Calculated properties

compound	symmetry	functional	remark	result
MgAg2Zn	I-4m2	r²SCAN	-	unit-cell volume 133.0 Å³; number of formula units Z 2; volume per atom 16.63 Å³
Na4P2Se6	Cmce	r2SCAN+rVV10	-	unit cell volume 1226 Å³; number of formula units Z 4
AgF	P6_3/mmc, hexagonal	DFT-LDA	doubtful: it relaxed to a cell whose proportions differ from the given one's by over 8%	conventional cell volume 50.98 Å³; number of formula units Z 2
YTeI	Pmmn	r2SCAN+rVV10	-	unit cell volume (6 atoms) 228.4 Å³
2H-MoTe2	P6_3/mmc, hexagonal	rev-vdW-DF2	-	unit-cell volume (Z = 2) 153.8 Å³
ordered In0.25Ga0.75As	P-4m2, tetragonal	PET-OMAD-S (machine-learned potential)	-	cell volume (8 atoms) 192.4 Å³; volume per atom 24.05 Å³
ordered Ta0.2Nb0.8C	C2/m, monoclinic	GGA-PBE	-	unit cell volume (20 atoms) 224.1 Å³
MgZnO2	P4/mmm	GGA-PBE	-	volume of the conventional unit cell 39.61 Å³; number of atoms in the cell 4
Sr3Cu2Ga2	Pbcm	r²SCAN	-	cell volume (28 atoms) 707.6 Å³; volume per atom 25.27 Å³
Mg3Nb2O8	C2/m, monoclinic	BLYP	-	unit cell volume (Z = 2) 324.8 Å³
MgNiCr2O8	C2/m, monoclinic	MACE-MPA-0 (machine-learned potential)	-	unit-cell volume 301.0 Å³; number of formula units Z 2; volume per atom 12.54 Å³
AgLiTa2O6	Cmmm, orthorhombic	r²SCAN	-	unit cell volume (Z = 2) 236.8 Å³
Ti3MoSi8	P2/m, monoclinic	GGA-PBE	-	volume of the unit cell (Z = 1) 169.7 Å³
graphite (C)	P6_3/mmc, hexagonal	r2SCAN+rVV10	-	cell volume V 34.96 Å³; number of atoms in the cell 4
Mo7Cu	P4/mmm, tetragonal	r²SCAN	-	cell volume (8 atoms) 122.0 Å³
MnAs4S7	C2/m, monoclinic	r2SCAN+rVV10	-	unit cell volume 499.9 Å³; number of formula units Z 2
CrAl8	R-3	r²SCAN	-	cell volume V (hexagonal axes, Z = 3) 418.8 Å³; volume per atom 15.51 Å³
SrCoI4	I4_1/amd, tetragonal	r2SCAN+U+rVV10	-	cell volume V 1009 Å³; number of formula units Z 4
NaCl-type ErP	-	GGA-PBEsol	not the ground state	cell volume (8 atoms) 171.2 Å³; volume per atom 21.40 Å³
SrCuScTe3	Cmcm, orthorhombic	r2SCAN+rVV10	-	unit cell volume 660.0 Å³; number of atoms in the cell 24
Mg5SiP2	C2/c, monoclinic	r2SCAN+rVV10	-	cell volume (64 atoms) 1372 Å³
Fe2GaVO6	R3, rhombohedral	r2SCAN+U	-	cell volume (hexagonal axes) 301.2 Å³; number of atoms in the cell 30
GdSbTe	P4/nmm, tetragonal	r2SCAN+rVV10	-	volume of the conventional unit cell 169.9 Å³; number of formula units Z 2
MgTiCu2	Fm-3m	revTPSS	-	unit cell volume (16 atoms) 228.1 Å³; volume per atom 14.26 Å³
Al3N2As	P3m1, trigonal	SevenNet-l3i5 (machine-learned potential)	doubtful: it relaxed to a cell whose proportions differ from the given one's by over 8%	cell volume V 79.23 Å³; number of atoms in the cell 6; volume per atom 13.20 Å³
PtAu	R-3m, rhombohedral	PET-OMAD-S (machine-learned potential)	-	cell volume V (hexagonal axes, 6 atoms) 95.47 Å³
Cu2GaAsSe4	I-42m	PET-OMat-S (machine-learned potential)	-	cell volume (Z = 2) 380.6 Å³; volume per atom 23.79 Å³
rock salt ZrC	Fm-3m, cubic	GGA-PBE	-	unit cell volume 104.5 Å³; number of formula units Z 4; volume per atom 13.06 Å³
Pb5CdSn2Se8	Cm, monoclinic	GGA-PBEsol	-	volume of the unit cell (Z = 2) 864.3 Å³; volume per atom 27.01 Å³
Ag3TaSe2S2	Cmm2	r2SCAN+rVV10	-	cell volume V (Z = 2) 448.6 Å³; volume per atom 28.04 Å³
TbWC2	Pnma, orthorhombic	r²SCAN	-	conventional cell volume 209.6 Å³; number of atoms in the cell 16
Tl3LuAlCl15	C222_1, orthorhombic	r²SCAN	-	cell volume (80 atoms) 2499 Å³